Within r²SCAN, the Y-Ir-Pt-Al compound Y₂Ir₃PtAl₄ [P-4m2, No. 115] is found to have a Bader volume averaged over Y sites of 15.2 Å3, a Bader volume averaged over Ir sites of 32.4 Å3, a Bader volume averaged over Pt sites of 25.8 Å3 and a Bader volume averaged over Al sites of 6.3 Å3. Within r²SCAN, LaAuGe₃ (lanthanum gold germanide) [I4mm, No. 107] is found to have a lanthanum 5d density of states at the Fermi energy per eV per lanthanum atom of 0.38, a lanthanum 4f density of states at the Fermi energy per eV per lanthanum atom of 0.15, a gold 5d density of states at the Fermi energy per eV per gold atom of 0.17, a germanium 4s density of states at the Fermi energy per eV per germanium atom of 0.086 and a germanium 4p density of states at the Fermi energy per eV per germanium atom of 0.31. Hole carriers in Sm-Mg-Ga compound SmMgGa [P-62m, No. 189] was studied in r2SCAN + spin-orbit coupling (remark: The undoped crystal's own electrons and holes change the coefficient by 10 μV/K or more up to 10²⁰ per cm³ at 300 K, up to 10²¹ at 600 K and up to 10²¹ at 900 K, and the second set's often at heavier doping and lower temperature too. Those values, of which some even have their sign reversed, hang on the overlap, and on giving electrons and holes the same relaxation time. r2SCAN can close a real gap. In the DFT code and without spin-orbit coupling, HSE06 gives these bands no gap), where its S (300 K, doping 1e+18 cm⁻³) equals -26 μV/K, its S (300 K, doping 1e+19 cm⁻³) equals -26 μV/K, its S (300 K, doping 1e+20 cm⁻³) equals -22 μV/K and its S (300 K, doping 1e+21 cm⁻³) equals 21 μV/K. Within r2SCAN with HSE06's shift, amorphous Si46Ge32Al22 oxide (remark: a learned potential made the glass) is found to have a calculated optical band gap Eg from the Tauc plot of 5.474 eV and a refractive index n at λ = 633 nm of 1.529.